Computed values

compound; symmetry; theory; result
double perovskite Ba2ScSbO6; -; r²SCAN; "electron–LO-phonon coupling constant α_e 2.11; polaron binding energy for electrons 144 meV; electron effective mass including polaronic renormalisation 0.88 m₀; Fröhlich α (holes) 3.74; binding energy of the hole polaron 262 meV; h⁺ polaron eff. mass 4.8 m₀"
NdTeCl; P4/nmm; r2SCAN+rVV10 and r2SCAN; "electron–LO-phonon coupling constant α_e 0.944; polaron binding energy for electrons 22 meV; electron effective mass including polaronic renormalisation 0.45 m₀; Fröhlich α (holes) 1.06; binding energy of the hole polaron 25 meV; h⁺ polaron eff. mass 0.53 m₀"
Sr4Bi2O; I4mm; r2SCAN+rVV10 and r2SCAN; "electron–LO-phonon coupling constant α_e 1.10; polaron binding energy for electrons 22 meV; electron effective mass including polaronic renormalisation 0.28 m₀; Fröhlich α (holes) 1.33; binding energy of the hole polaron 27 meV; h⁺ polaron eff. mass 0.46 m₀"
CaGe2O5; P-1; r²SCAN; "electron–LO-phonon coupling constant α_e 1.64; polaron binding energy for electrons 119 meV; electron effective mass including polaronic renormalisation 0.49 m₀; Fröhlich α (holes) 5.06; binding energy of the hole polaron 390 meV; effective longitudinal optical phonon frequency 71 meV"
cubic hafnium(IV) oxide; Fm-3m; r²SCAN; "electron–LO-phonon coupling constant α_e 2.18; polaron binding energy for electrons 177 meV; electron effective mass including polaronic renormalisation 1.4 m₀; Fröhlich α (holes) 2.38; binding energy of the hole polaron 193 meV; h⁺ polaron eff. mass 1.6 m₀"
SrRh2(P2O7)2; P-1; r²SCAN; "electron–LO-phonon coupling constant α_e 3.78; polaron binding energy for electrons 199 meV; electron effective mass including polaronic renormalisation 4.6 m₀; Fröhlich α (holes) 5.37; binding energy of the hole polaron 301 meV; effective longitudinal optical phonon frequency 51 meV"
orthorhombic lanthanum dititanate; Cmc21; r²SCAN; "electron–LO-phonon coupling constant α_e 4.04; polaron binding energy for electrons 274 meV; effective longitudinal optical phonon frequency 66 meV"
TiAuGa; F-43m; r²SCAN; "electron–LO-phonon coupling constant α_e 0.127; polaron binding energy for electrons 3.8 meV; electron effective mass including polaronic renormalisation 0.85 m₀; Fröhlich α (holes) 0.204; binding energy of the hole polaron 6.1 meV; effective longitudinal optical phonon frequency 30 meV"
La2O2(O2); C2/m; r²SCAN; "electron–LO-phonon coupling constant α_e 2.62; polaron binding energy for electrons 163 meV; electron effective mass including polaronic renormalisation 1.6 m₀; Fröhlich α (holes) 4.37; binding energy of the hole polaron 280 meV; effective longitudinal optical phonon frequency 60 meV"
Tl2PbZrS4; C2/c; r2SCAN+rVV10 and r2SCAN; "electron–LO-phonon coupling constant α_e 1.02; polaron binding energy for electrons 29 meV; electron effective mass including polaronic renormalisation 0.40 m₀; Fröhlich α (holes) 1.09; binding energy of the hole polaron 32 meV; h⁺ polaron eff. mass 0.47 m₀"
calcium pyroantimonate (Ca2Sb2O7); Fd-3m; r²SCAN; "electron–LO-phonon coupling constant α_e 1.31; polaron binding energy for electrons 93 meV; electron effective mass including polaronic renormalisation 0.37 m₀; Fröhlich α (holes) 4.02; binding energy of the hole polaron 298 meV; h⁺ polaron eff. mass 8.2 m₀"
C6H6Li2O6; C2/m; r2SCAN+rVV10 and r2SCAN; "electron–LO-phonon coupling constant α_e 4.03; polaron binding energy for electrons 295 meV; Fröhlich α (holes) 7.26; effective longitudinal optical phonon frequency 68 meV"
Ge8Se7S; P-1; r2SCAN+rVV10 and r2SCAN; "electron–LO-phonon coupling constant α_e 0.425; polaron binding energy for electrons 11 meV; electron effective mass including polaronic renormalisation 0.30 m₀; Fröhlich α (holes) 0.708; binding energy of the hole polaron 19 meV; h⁺ polaron eff. mass 1.3 m₀"
La4Ga6O15; Ima2; r²SCAN; "electron–LO-phonon coupling constant α_e 2.32; polaron binding energy for electrons 118 meV; electron effective mass including polaronic renormalisation 0.62 m₀; Fröhlich α (holes) 12.4; effective longitudinal optical phonon frequency 50 meV"
aluminogermanate sodalite Li4Al3Ge3O12Cl; -; r²SCAN; "electron–LO-phonon coupling constant α_e 2.22; polaron binding energy for electrons 158 meV; electron effective mass including polaronic renormalisation 0.79 m₀; Fröhlich α (holes) 14.5; effective longitudinal optical phonon frequency 69 meV"
InGaP2S8; P222; r2SCAN+rVV10 and r2SCAN; "electron–LO-phonon coupling constant α_e 2.73; Fröhlich α (holes) 1.77; binding energy of the hole polaron 61 meV; h⁺ polaron eff. mass 2.0 m₀; effective longitudinal optical phonon frequency 34 meV"
magnesium dioxide (MgO2); Pa-3; r²SCAN; "electron–LO-phonon coupling constant α_e 4.80; polaron binding energy for electrons 366 meV; Fröhlich α (holes) 5.76; effective longitudinal optical phonon frequency 71 meV"
Ca3ZnGe5O14; P321; r²SCAN; "electron–LO-phonon coupling constant α_e 2.59; polaron binding energy for electrons 138 meV; electron effective mass including polaronic renormalisation 0.67 m₀; Fröhlich α (holes) 11.1; effective longitudinal optical phonon frequency 52 meV"